{"formula": "Sn3O2F2", "sg": "Pnma", "xc": "DFT-HSE06", "computed bandgap energy [eV]": 3.21}
{"formula": "AgScZrSe4", "sg": "Imma", "case": "at 300 kelvin", "xc": "r2SCAN+rVV10", "a-axis κph within one 100 nm crystallite [W/m·K]": 1.4, "lattice contribution to the thermal conductivity along b within one grain of size 100 nm [W/m·K]": 1.3, "κL along c in a single 100 nm grain [W/m·K]": 1.1}
{"formula": "C12H14N4O3", "sg": "P-1", "xc": "r2SCAN+rVV10 shifted to the HSE06 gap", "refractive index at 589 nm in a direction 43° from the a axis": 1.54, "refractive index at 589 nm in a direction 28° from the b axis": 1.77, "index of refraction at 589 nm for light polarized 14° from the c-axis": 1.88}
{"formula": "CuInHfTe2Se", "sg": "Cmcm", "xc": "r2SCAN + SOC", "spin-splitting energy ΔE (VB) [meV]": 0.00, "spin-splitting parameter α of the valence band [eV Å]": 0.00, "conduction-electron spin splitting [meV]": 0.00, "spin-splitting coefficient αCB [eV Å]": 0.00}
{"formula": "BaAl2Si2", "sg": "Pnma", "xc": "r2SCAN + SOC", "remark": "The undoped crystal's own electrons and holes change the coefficient by 10 μV/K or more up to 10²⁰ per cm³ at 300 K, up to 10²⁰ at 600 K and up to 10²¹ at 900 K, and the second set's often at heavier doping and lower temperature too. Those values, of which some even have their sign reversed, hang on the overlap, and on giving electrons and holes the same relaxation time. r2SCAN can close a real gap. HSE06 gives these bands no gap", "thermoelectric power of the undoped crystal at 300 K with density-of-states scattering [μV K⁻¹]": -8, "thermoelectric power of the undoped crystal at 600 K with density-of-states scattering [μV K⁻¹]": -32, "thermoelectric power of the undoped crystal at 900 K with density-of-states scattering [μV K⁻¹]": -44}
{"formula": "FeB2O4", "sg": "P-1", "xc": "r2SCAN+U", "specific heat at constant volume at 298 K [J g⁻¹ K⁻¹]": 0.678}
{"formula": "Pr2Co5B2", "sg": "Cmcm", "xc": "DFT-r2SCAN", "E_f [eV/atom]": -0.14}
{"formula": "Pt3Zn", "sg": "Cmmm", "xc": "DFT-r2SCAN", "ε2^inter(0.5 eV)": 87, "ε2^inter(0.75 eV)": 44, "ε2^inter(1 eV)": 32, "ε2^inter(1.25 eV)": 26, "ε2^inter(1.5 eV)": 23, "ε2^inter(2 eV)": 17}
{"formula": "MnAl2Sb2(PO4)6", "sg": "P2_1/c", "xc": "r2SCAN+U", "magnetic moment on the manganese atom [μ_B]": 4.34}
{"formula": "MgHg4STe4", "sg": "I-4m2", "case": "at 1.5 GPa", "xc": "DFT-r2SCAN", "relative volume variation [%]": -3.233}
{"formula": "Sr2GaAlSe5", "sg": "Cmc2_1", "case": "point defect F(Se), lattice site 4a (0 0.28 0.02), growth environment most favourable for its incorporation", "xc": "r2SCAN+rVV10 with HSE06 band edges", "defect formation energy E^f for a mid-gap Fermi level [eV]": 0.76}
{"formula": "Al4Sb3As", "sg": "R-3m", "case": "at 6 GPa", "xc": "DFT-PBEsol", "lowest q = 0 optical phonon frequency ν_opt (minus sign if imaginary) [cm-1]": 70.33}